First-principles data

Crystal, Method, Remark, Result
film of hexagonal TaB2(10-11) on rock-salt MgO(100), r2SCAN+rVV10 with HSE06 band edges, this method failed a lab check: a barrier's change between two metals on one substrate, electron injection barrier 3.14 eV; hole injection barrier 3.56 eV
amorphous Hf0.9Zr0.1O2/4H-SiC gate stack, r2SCAN with hybrid band edges, a learned potential made the glass; this method failed a lab check: barrier for electrons, conduction band discontinuity (Hf0.9Zr0.1O2 relative to 4H-SiC) 0.935 eV
Pm-3m SmRh(100) on Fm-3m ScN(100), r2SCAN+rVV10 with HSE06 band edges, this method failed a lab check: a barrier's change between two metals on one substrate; 4f levels left out, electron injection barrier 0.13 eV; hole injection barrier 0.79 eV
Si(111)/Ag3Sb interface, r2SCAN with HSE06 band edges, this method failed its lab check, electron injection barrier 0.65 eV; hole injection barrier 0.47 eV
amorphous La2Si2O7/4H-SiC gate stack, r2SCAN with hybrid band edges, a learned potential made the glass; this method failed a lab check: barrier for electrons, conduction band discontinuity (La2Si2O7 relative to 4H-SiC) 1.74 eV
β-Ga2O3(100)/AuAl2 interface, r2SCAN with HSE06 band edges, this method failed its lab check, electron injection barrier 0.39 eV; hole injection barrier 3.80 eV
Pt(001) in contact with SrHfO3(001) (orthorhombic perovskite type), r2SCAN+rVV10 with HSE06 band edges, -, electron injection barrier 2.67 eV
amorphous Ga0.9La0.1O1.29N0.14/4H-SiC gate stack, r2SCAN with hybrid band edges, a learned potential made the glass; this method failed a lab check: barrier for electrons, conduction band discontinuity (Ga0.9La0.1O1.29N0.14 relative to 4H-SiC) -0.795 eV
"Si(001)/VSi2 interface, with interfacial Zn", r2SCAN with HSE06 band edges, this method failed its lab check, electron injection barrier 0.65 eV; hole injection barrier 0.47 eV
β-Ga2O3(100)/CoSi2 interface, r2SCAN with HSE06 band edges, this method failed its lab check, electron injection barrier 0.54 eV; hole injection barrier 3.64 eV
Nb(110)–1L-MoSSe (S side down) interface, r2SCAN+rVV10 with HSE06 band edges, "this method failed a lab check: a barrier's change between two contacts, against spectra", electron injection barrier 0.643 eV; hole injection barrier 1.305 eV
AlP(001)/ScPd3 interface, r2SCAN with HSE06 band edges, this method failed its lab check, electron injection barrier 0.45 eV; hole injection barrier 1.80 eV